First-principles data

The germanium self-interstitial (Ge_i) in erbium pyrogermanate (Er2Ge2O7) was studied in r2SCAN with HSE06 band edges (remark: further charges may be stable), where its zero-phonon transition energy for electron capture by the q = +4 defect equals 3.07 eV, its reorganization energy for electron capture by the q = +4 defect equals 1.62 eV, its mean phonon energy ħω for electron capture at q = +4 equals 27 meV, its photoluminescence peak energy for radiative recombination of a conduction-band electron with the defect in charge state +4 equals 1.45 eV and its emission FWHM at room temperature for electron capture in charge state +4 equals 0.71 eV.

Within DD-RSH-CAM, a tantalum dopant on a strontium site (Ta_Sr) in cubic STO (remark: The perfect crystal gains by a distortion that a defect or a carrier set off in another calculation, so it is probably unstable at 0 K, and these numbers are for the undistorted form) is found to have a 0–0 transition energy for hole capture starting from charge state +2 of 3.64 eV, a Franck–Condon relaxation energy on hole trapping by the +2 charge state of 1.19 eV and an Eem (radiative h⁺ capture, initial charge +2) of 2.44 eV.

Within r2SCAN with HSE06 band edges, a Dy-on-Sn substitution in Sn₃GeO₈ (space group Immm) (Wyckoff position 2a (0, 0, 0)) (remark: further charges may be stable) is found to have a zero-phonon transition energy for electron capture by the q = 0 defect of 1.95 eV, a reorganization energy for electron capture by the q = 0 defect of 1.12 eV, a mean phonon energy ħω for electron capture at q = 0 of 52 meV, a lower-bound estimate of the Huang–Rhys parameter S for electron trapping in charge state 0 of 21.4, a classical electron capture barrier for charge state 0 of 0.15 eV and a photoluminescence peak energy for radiative recombination of a conduction-band electron with the defect in charge state 0 of 0.83 eV.

The tellurium self-interstitial (Te_i) in SrGeTeO6 (space group P312, trigonal) was studied in r2SCAN with HSE06 band edges (remark: further charges may be stable), where its zero-phonon transition energy for electron capture by the q = +3 defect equals 2.89 eV, its reorganization energy for electron capture by the q = +3 defect equals 1.04 eV, its mean phonon energy ħω for electron capture at q = +3 equals 51 meV, its lower-bound estimate of the Huang–Rhys parameter S for electron trapping in charge state +3 equals 20.2, its classical electron capture barrier for charge state +3 equals 0.82 eV and its photoluminescence peak energy for radiative recombination of a conduction-band electron with the defect in charge state +3 equals 1.85 eV.

Within r2SCAN with HSE06 band edges, a chlorine dopant on an oxygen site (Cl_O) in GeNb2O6 (space group Cc, monoclinic) (4a position with (x, y, z) = (0.06, 0.08, 0.29)) (remark: further charges may be stable) is found to have a 0–0 transition energy for hole capture starting from charge state 0 of 2.26 eV, a Franck–Condon relaxation energy on hole trapping by the 0 charge state of 0.56 eV, a ⟨ħω⟩ (h⁺ capture, initial q = 0) of 77 meV, a lower limit on the Huang–Rhys factor for hole capture by a center of charge 0 of 7.3, a classical NMP hole-capture barrier (initial charge state 0) of 1.30 eV and an Eem (radiative h⁺ capture, initial charge 0) of 1.70 eV.

A niobium dopant on a hafnium site (Nb_Hf) in HfCu2Se3 (space group C2/m, monoclinic) was studied in r2SCAN with HSE06 band edges, where its zero-phonon transition energy for electron capture by the q = +1 defect equals 0.65 eV, its reorganization energy for electron capture by the q = +1 defect equals 0.15 eV, its mean phonon energy ħω for electron capture at q = +1 equals 22 meV, its lower-bound estimate of the Huang–Rhys parameter S for electron trapping in charge state +1 equals 6.6, its classical electron capture barrier for charge state +1 equals 0.42 eV and its photoluminescence peak energy for radiative recombination of a conduction-band electron with the defect in charge state +1 equals 0.50 eV.

Within r2SCAN+rVV10 with HSE06 band edges, tellurium on the aluminum site (Te_Al) in Al3AgAs2Te2 (space group P-4m2, tetragonal) (crystallographic site 2f, (x, y, z) = (0.5, 0.5, 0.28)) is found to have a zero-phonon transition energy for electron capture by the q = 0 defect of 1.09 eV, a reorganization energy for electron capture by the q = 0 defect of 0.65 eV, a mean phonon energy ħω for electron capture at q = 0 of 16 meV, a classical electron capture barrier for charge state 0 of 0.08 eV, a photoluminescence peak energy for radiative recombination of a conduction-band electron with the defect in charge state 0 of 0.44 eV and an emission FWHM at room temperature for electron capture in charge state 0 of 0.44 eV.

A nickel dopant on a silver site (Ni_Ag) in AgBaAs (space group P6_3/mmc, hexagonal) was studied in r2SCAN+rVV10 with HSE06 band edges, where its zero-phonon transition energy for electron capture by the q = 0 defect equals 0.49 eV, its reorganization energy for electron capture by the q = 0 defect equals 0.19 eV, its mean phonon energy ħω for electron capture at q = 0 equals 15 meV, its lower-bound estimate of the Huang–Rhys parameter S for electron trapping in charge state 0 equals 12.7, its classical electron capture barrier for charge state 0 equals 0.11 eV and its photoluminescence peak energy for radiative recombination of a conduction-band electron with the defect in charge state 0 equals 0.30 eV.

Within HSE, Ca on Si's site in α-Si3N4 (space group P31c) (site 6c at 0.08 0.51 0) is found to have a zero-phonon transition energy for electron capture by the q = -1 defect of 3.38 eV, a reorganization energy for electron capture by the q = -1 defect of 0.98 eV, a mean phonon energy ħω for electron capture at q = -1 of 91 meV, a lower-bound estimate of the Huang–Rhys parameter S for electron trapping in charge state -1 of 10.7, a classical electron capture barrier for charge state -1 of 1.48 eV and a photoluminescence peak energy for radiative recombination of a conduction-band electron with the defect in charge state -1 of 2.41 eV.

Within r2SCAN with HSE06 band edges, a chlorine dopant on an oxygen site (Cl_O) in GaVO4 (gallium vanadate) (space group C2/m, monoclinic) (Wyckoff 4i, at 0.14 0 1.0 in direct coordinates) (remark: further charges may be stable) is found to have a 0–0 transition energy for hole capture starting from charge state 0 of 2.49 eV, a Franck–Condon relaxation energy on hole trapping by the 0 charge state of 0.54 eV, a ⟨ħω⟩ (h⁺ capture, initial q = 0) of 83 meV, a lower limit on the Huang–Rhys factor for hole capture by a center of charge 0 of 6.5, a classical NMP hole-capture barrier (initial charge state 0) of 1.77 eV and an Eem (radiative h⁺ capture, initial charge 0) of 1.95 eV.

A lithium vacancy (V_Li) in Li2HfF6 (lithium hexafluorohafnate) (space group P-31m, trigonal) was studied in r2SCAN with HSE06 band edges, where its zero-phonon transition energy for electron capture by the q = 0 defect equals 8.55 eV, its reorganization energy for electron capture by the q = 0 defect equals 2.78 eV, its mean phonon energy ħω for electron capture at q = 0 equals 54 meV, its lower-bound estimate of the Huang–Rhys parameter S for electron trapping in charge state 0 equals 51.3, its classical electron capture barrier for charge state 0 equals 2.99 eV and its photoluminescence peak energy for radiative recombination of a conduction-band electron with the defect in charge state 0 equals 5.77 eV.

The magnesium self-interstitial (Mg_i) in beta-magnesium sulfate was studied in r2SCAN with HSE06 band edges (remark: further charges may be stable), where its 0–0 transition energy for hole capture starting from charge state 0 equals 4.06 eV, its Franck–Condon relaxation energy on hole trapping by the 0 charge state equals 1.81 eV, its ⟨ħω⟩ (h⁺ capture, initial q = 0) equals 68 meV, its lower limit on the Huang–Rhys factor for hole capture by a center of charge 0 equals 26.7, its classical NMP hole-capture barrier (initial charge state 0) equals 0.70 eV and its Eem (radiative h⁺ capture, initial charge 0) equals 2.25 eV.

Within r2SCAN with HSE06 band edges, Li on Ca's site in Ca5SeS4 (space group C2/m) (site 4i at 0.4 0 0.6) (remark: further charges may be stable) is found to have a zero-phonon transition energy for electron capture by the q = 0 defect of 2.67 eV, a reorganization energy for electron capture by the q = 0 defect of 0.51 eV, a mean phonon energy ħω for electron capture at q = 0 of 27 meV, a lower-bound estimate of the Huang–Rhys parameter S for electron trapping in charge state 0 of 18.8, a classical electron capture barrier for charge state 0 of 2.27 eV and a photoluminescence peak energy for radiative recombination of a conduction-band electron with the defect in charge state 0 of 2.16 eV.

A manganese dopant on an aluminum site (Mn_Al) in Al2Se3 (aluminum selenide) (space group Cc, monoclinic) (4a position with (x, y, z) = (0.03, 0.25, 0.5)) was studied in r2SCAN+rVV10 with HSE06 band edges, where its zero-phonon transition energy for electron capture by the q = 0 defect equals 2.13 eV, its reorganization energy for electron capture by the q = 0 defect equals 0.24 eV, its mean phonon energy ħω for electron capture at q = 0 equals 39 meV and its photoluminescence peak energy for radiative recombination of a conduction-band electron with the defect in charge state 0 equals 1.89 eV.

Se vacancy in MgZnSe2 (space group Cm) (site 2a at 0.93 0 0.32) was studied in r2SCAN+rVV10 with HSE06 band edges, where its zero-phonon transition energy for electron capture by the q = +1 defect equals 1.72 eV, its reorganization energy for electron capture by the q = +1 defect equals 1.32 eV, its mean phonon energy ħω for electron capture at q = +1 equals 11 meV, its lower-bound estimate of the Huang–Rhys parameter S for electron trapping in charge state +1 equals 115.1 and its classical electron capture barrier for charge state +1 equals 0.03 eV.

Within r2SCAN with HSE06 band edges, the oxygen self-interstitial (O_i) in beta-beryllium oxide is found to have a 0–0 transition energy for hole capture starting from charge state -1 of 4.61 eV, a Franck–Condon relaxation energy on hole trapping by the -1 charge state of 2.91 eV, a ⟨ħω⟩ (h⁺ capture, initial q = -1) of 63 meV, a lower limit on the Huang–Rhys factor for hole capture by a center of charge -1 of 46.3, a classical NMP hole-capture barrier (initial charge state -1) of 0.25 eV and an Eem (radiative h⁺ capture, initial charge -1) of 1.70 eV.

Within r2SCAN+rVV10 with HSE06 band edges, an oxygen dopant on a selenium site (O_Se) in Sn2P2Se6 (tin selenohypodiphosphate) (space group P2_1/c, monoclinic) (site multiplicity 4, Wyckoff letter e, coordinates 0.1 0.19 0.94) is found to have a 0–0 transition energy for hole capture starting from charge state -2 of 0.94 eV, a Franck–Condon relaxation energy on hole trapping by the -2 charge state of 0.62 eV, a ⟨ħω⟩ (h⁺ capture, initial q = -2) of 23 meV, a lower limit on the Huang–Rhys factor for hole capture by a center of charge -2 of 27.7 and a classical NMP hole-capture barrier (initial charge state -2) of 0.04 eV.

Interstitial H in Sn3O4 (space group P42/mbc) was studied in r2SCAN with HSE06 band edges, where its 0–0 transition energy for hole capture starting from charge state -1 equals 1.31 eV, its Franck–Condon relaxation energy on hole trapping by the -1 charge state equals 0.62 eV, its ⟨ħω⟩ (h⁺ capture, initial q = -1) equals 42 meV, its lower limit on the Huang–Rhys factor for hole capture by a center of charge -1 equals 14.9, its classical NMP hole-capture barrier (initial charge state -1) equals 0.19 eV and its Eem (radiative h⁺ capture, initial charge -1) equals 0.69 eV.

A bismuth dopant on a carbon site (Bi_C) in 4H-silicon carbide (space group P6_3mc, hexagonal) (on the 2b lattice site, (x, y, z) = (1/3, 2/3, 0.44)) was studied in r2SCAN with HSE06 band edges, where its 0–0 transition energy for hole capture starting from charge state 0 equals 2.91 eV, its Franck–Condon relaxation energy on hole trapping by the 0 charge state equals 0.20 eV, its ⟨ħω⟩ (h⁺ capture, initial q = 0) equals 74 meV, its lower limit on the Huang–Rhys factor for hole capture by a center of charge 0 equals 2.8, its classical NMP hole-capture barrier (initial charge state 0) equals 8.97 eV and its Eem (radiative h⁺ capture, initial charge 0) equals 2.71 eV.

The rhodium self-interstitial (Rh_i) in O3-RhNaO2 was studied in r2SCAN with HSE06 band edges, where its 0–0 transition energy for hole capture starting from charge state 0 equals 1.85 eV, its Franck–Condon relaxation energy on hole trapping by the 0 charge state equals 0.24 eV, its ⟨ħω⟩ (h⁺ capture, initial q = 0) equals 38 meV, its lower limit on the Huang–Rhys factor for hole capture by a center of charge 0 equals 6.3 and its Eem (radiative h⁺ capture, initial charge 0) equals 1.61 eV.

Within r2SCAN with HSE06 band edges, N on Te's site in marcasite-type RuTe2 (space group Pnnm) (remark: further charges may be stable) is found to have a zero-phonon transition energy for electron capture by the q = 0 defect of 0.54 eV, a reorganization energy for electron capture by the q = 0 defect of 0.07 eV, a mean phonon energy ħω for electron capture at q = 0 of 21 meV, a classical electron capture barrier for charge state 0 of 0.75 eV, a photoluminescence peak energy for radiative recombination of a conduction-band electron with the defect in charge state 0 of 0.47 eV and an emission FWHM at room temperature for electron capture in charge state 0 of 0.15 eV.

S on Zn's site in Zn4Se3S (space group P-43m) was studied in r2SCAN with HSE06 band edges, where its 0–0 transition energy for hole capture starting from charge state -1 equals 1.70 eV and its Franck–Condon relaxation energy on hole trapping by the -1 charge state equals 1.18 eV.

Within r2SCAN with HSE06 band edges, a nitrogen dopant on an oxygen site (N_O) in anatase (titanium dioxide) (remark: further charges may be stable) is found to have a zero-phonon transition energy for electron capture by the q = 0 defect of 1.97 eV, a reorganization energy for electron capture by the q = 0 defect of 1.07 eV, a mean phonon energy ħω for electron capture at q = 0 of 66 meV, a lower-bound estimate of the Huang–Rhys parameter S for electron trapping in charge state 0 of 16.3, a classical electron capture barrier for charge state 0 of 0.19 eV and a photoluminescence peak energy for radiative recombination of a conduction-band electron with the defect in charge state 0 of 0.91 eV.

Within r2SCAN+rVV10 with HSE06 band edges, cadmium on the tellurium site (Cd_Te) in ordered Mg0.2Cd0.8Te (space group R3m, rhombohedral) (3a position with (x, y, z) = (0, 0, 0.75)) (remark: further charges may be stable) is found to have a zero-phonon transition energy for electron capture by the q = +2 defect of 0.90 eV, a reorganization energy for electron capture by the q = +2 defect of 0.66 eV, a mean phonon energy ħω for electron capture at q = +2 of 9 meV, a lower-bound estimate of the Huang–Rhys parameter S for electron trapping in charge state +2 of 72.9 and a classical electron capture barrier for charge state +2 of 0.02 eV.